When MgRh₅Zr₄ (P4/mmm) is calculated with DFT (r2SCAN), the volume of the conventional unit cell is 172.0 Å³ and the number of formula units Z is 1. We ran r²SCAN+U on F₅FeLi (C2/c) and found that its unit cell volume (28 atoms) is 324.8 Å³. We ran BEEF-vdW on Ge₄S₃Se₄Sn₃ (R3m) (remark: doubtful: it relaxed to a cell whose proportions differ from the given one's by over 8%) and found that its cell volume (hexagonal axes) is 1096 Å³, its number of atoms in the cell is 42 and its volume per atom is 26.09 Å³. We ran hybrid DFT (HSE06) on GeO₂SnSr₆ (Imm2) and found that its volume of the conventional unit cell (20 atoms) is 535.1 Å³. When Cd₃Se₄Sn (Cmmm) is calculated with PET-OMat-S (machine-learned potential), the unit cell volume (Z = 2) is 395.5 Å³ and the volume per atom is 24.72 Å³. When AsLaNi (I4₁md) is calculated with DFT (r2SCAN), the volume of the unit cell (12 atoms) is 246.5 Å³ and the volume per atom is 20.54 Å³. When AsCdGaSe (R3m) is calculated with DFT (PBEsol), the volume of the unit cell (hexagonal axes) is 301.9 Å³ and the number of formula units Z is 3. When CaH₆O₆Si (R3) is calculated with r²SCAN+rVV10, the conventional cell volume (hexagonal axes, 42 atoms) is 338.9 Å³ and the volume per atom is 8.070 Å³. We ran DFT (PBE) on CsCl-type InRh (Pm-3m) and found that its unit cell volume is 34.35 Å³ and its number of formula units Z is 1. We ran mBEEF on Zn2Si2AsP3 (C2) (remark: doubtful: the cell isn't fully relaxed) and found that its cell volume is 312.8 Å³ and its number of formula units Z is 2. We ran hybrid DFT (HSE06) on bcc Fe (Im-3m) and found that its unit cell volume is 24.68 Å³ and its number of atoms in the cell is 2. We ran revPBE on AuInSn₃ (Cc) and found that its unit cell volume is 544.9 Å³ and its number of atoms in the cell is 20. When Y2InAs (R-3m) is calculated with r²SCAN+rVV10, the unit cell volume (hexagonal axes, 12 atoms) is 324.0 Å³. When FH₂MgRb (P4/mmm) is calculated with PET-MAD-S 1.6 (machine-learned potential), the volume of the conventional unit cell is 67.84 Å³ and the number of formula units Z is 1. We ran PET-OMat-S (machine-learned potential) on S₃SeTeZn₅ (R3m) and found that its unit cell volume (hexagonal axes) is 678.9 Å³ and its number of atoms in the cell is 30. When S₄Sc₄Se (P1̄) is calculated with DFT (r2SCAN), the unit cell volume is 357.7 Å³ and the number of formula units Z is 2.